{"formula": "intermetallic Cs3RbCd2Pb2", "sg": "Pm", "xc": "HSE", "volume of the unit cell [Å³]": 383.0, "number of formula units Z": 1, "volume per atom [Å³]": 47.88}
{"formula": "thallium bismuth cobalt fluoride (TlBiCoF6)", "sg": "P3", "xc": "r2SCAN+U", "volume of the conventional unit cell [Å³]": 151.0, "number of atoms in the cell": 9}